Simulation summary

Within HSE06 with spin–orbit coupling, electron carriers in potassium tetraselenoantimonate in R3c, #161 is found to have a Seebeck coefficient at room temperature and a carrier concentration of 1e+18 cm⁻³ of -442 μV K⁻¹, a Seebeck coefficient at room temperature and a carrier concentration of 1e+19 cm⁻³ of -249 μV K⁻¹, a Seebeck coefficient at room temperature and a carrier concentration of 1e+20 cm⁻³ of -91 μV K⁻¹ and a Seebeck coefficient at room temperature and a carrier concentration of 1e+21 cm⁻³ of -45 μV K⁻¹.
RbBi in P2_1/c, #14 was studied in r2SCAN+rVV10, where its E_above_hull equals 0.0 meV/atom, its E_coh per atom equals 2.17 eV atom⁻¹, its ρ equals 5.60 g/cm^3 and its energy of formation including the spin-orbit interaction equals -0.495 eV atom⁻¹.
the junction between In0.8125Ga0.1875As0.625Sb0.375 and In0.5625Al0.0625Ga0.375As0.5Sb0.5 on GaSb(001) was studied in HSE06 with spin–orbit coupling, where its barrier height for electrons going from the first layer to the second layer equals 0.219 eV, its barrier height for holes going from the first layer to the second layer equals 0.037 eV, its computed energy gap of the first layer equals 0.120 eV and its computed energy gap of the second layer equals 0.375 eV.
TaRh2 in C2/m was studied in r2SCAN, where its ε2 at 0.5 eV excluding the intraband (Drude) term equals 53, its ε2 at 0.75 eV excluding the intraband (Drude) term equals 50, its ε2 at 1 eV excluding the intraband (Drude) term equals 43, its ε2 at 1.25 eV excluding the intraband (Drude) term equals 32, its ε2 at 1.5 eV excluding the intraband (Drude) term equals 30 and its ε2 at 2 eV excluding the intraband (Drude) term equals 29.
Within AM05, RbZn4P2As in P4/mmm, #123 is found to have a formation enthalpy of -0.25 eV atom⁻¹.
Within r2SCAN+rVV10, C24H34CoN2O10 in P-1, #2 is found to have an abs(CQ) for Co of 123 MHz and a highest NQR transition frequency for Co of 25.0 MHz.
A (20-21)-oriented surface of LaPd2Al3 in P6/mmm, #191 was studied in r2SCAN, where its surface energy γ equals 1.44 J/m2.
Within HSE06, a (100)-oriented surface of orthorhombic dysprosium aluminate (top layer 2 O, then Dy, from the bulk band edges) (remark: 4f levels left out) is found to have a surface EA of 0.37 eV.